First-principles data

Zr2PtPdAl2 in P-6m2, on the lattice of Zr2PtPdGa2 by DFT (PBEsol) => density of states N(E) averaged over approximately E$_{F}$ ± 0.2 eV 0.610 states/eV per atom, direction-averaged ω$_{p}$ 5.133 eV, Drude plasma frequency for light polarized in the basal plane 3.517 eV, Drude ħω_p (c-axis component) 7.370 eV, orientation-averaged ρλ product 10.09 10⁻¹⁶ Ω m², in-plane ρλ product 20.59 10⁻¹⁶ Ω m²
Al1 B6 Nb2 in P6/mmm by DFT (r2SCAN) => real permittivity ε′ at 633 nm 1.5, absorptive part ε$_{2}$ of the complex permittivity for 633 nm light 24
Cl4 Na1 Rb1 Sr1 in P2$_{1}$/m by r2SCAN+rVV10 => EFG V$_{zz}$ (Rb) -3.77 ×10²¹ V/m², rubidium electric field gradient (EFG) asymmetry parameter 0.04, absolute value of eQV_zz/h at the rubidium nucleus 12.2 MHz, highest Rb NQR frequency 6.09 MHz, EFG V$_{zz}$ (Na) -1.10 ×10²¹ V/m², sodium electric field gradient (EFG) asymmetry parameter 0.33
Na1 Ni2 Sb1 Te2 in P6$_{3}$/mmc by DFT (r2SCAN) => mass density 6.59 g/cm3, decomposition energy ΔE$_{d}$ (compound minus competing phases) 45 meV atom⁻¹, cohesive energy E$_{c}$ 3.34 eV atom⁻¹, density of states at the Fermi level 0.39 per eV per atom
LaWO4Br in C2/m by DFT (r2SCAN) => EFG V$_{zz}$ (La) 3.72 ×10²¹ V/m², lanthanum electric field gradient (EFG) asymmetry parameter 0.42, absolute value of eQV_zz/h at the lanthanum nucleus 18.6 MHz, highest La NQR frequency 3.90 MHz, EFG V$_{zz}$ (W) 17.4 ×10²¹ V/m², tungsten electric field gradient (EFG) asymmetry parameter 0.30
Br6 Ge1 Sr1 in Fm$\bar{3}$m by DFT (r2SCAN) => mass density 3.175 g/cm3, mean NN distance 2.552 angstrom, unit-cell edge length a 11.02 angstrom, average first-shell bond length around the Br site 2.484 angstrom
VRu3 in P63/mmc by DFT (r2SCAN) => unit-cell edge length a 5.421 angstrom, lattice parameter c 4.220 angstrom, mass density 10.95 g/cm3, mean NN distance 2.611 angstrom
C2 P2 Ti3 V1 in P$\bar{3}$m1, under uniaxial strain of +3.6% in the [0001] direction, other dimensions fixed by r2SCAN-L => density of states N(E) averaged over approximately E$_{F}$ ± 0.4 eV 0.483 states/eV per atom
La1 N8 Sr3 Ti4 in P2$_{1}$/m, (001) facet by DFT (r2SCAN) => surface energy per unit area 0.81 J m⁻²
Ba2 N1 O3 Re1 in Cmcm by DFT (r2SCAN) => Re magnetic moment 0.22 Bohr magnetons, N magnetic moment -0.04 Bohr magnetons
Co4 Cu3 Pd1 in P$\bar{6}$m2 by rSCAN (remark: doubtful: it includes the strain energy of another functional's geometry) => ΔE$_{f}$ 0.11 eV atom⁻¹
Au1 I3 in P$\bar{1}$ by r2SCAN+rVV10 shifted to the HSE06 gap => calculated onset–gap separation (E$_{onset}$ − E$_{gap}$) 0.33 eV, direct optical absorption onset E$_{onset}$ at 10 μm⁻¹ 1.07 eV, η$_{max}$ of an ideal 0.5 μm thick solar cell (direct transitions only) 18.0 %
HgCd3Cl8 in R-3m by r2SCAN+rVV10 => electron band mass 0.50 m₀
CrV2WN4 in P-6m2 by DFT (PBEsol) => ΔE$_{f}$ -0.98 eV atom⁻¹
F2 H1 N1 O3 Xe1 in Pnma by r2SCAN+rVV10 => density of states effective mass for electrons 5.8 m₀, 300 K effective density of conduction-band states N$_{C}$ 3.5e+20 per cm³, CB1–CB2 separation 0.00 eV, hole eff. mass 12 m₀, DOS effective mass m*$_{DOS}$ (holes) 18 m₀, effective density of states at the valence band edge at 300 K 2e+21 per cm³
Ca5 Sn4 in Pnma by DFT (r2SCAN) => Sn–Sn nearest-neighbor distance 2.86 angstrom, minimum calcium–tin bond distance d$_{min}$ 3.17 angstrom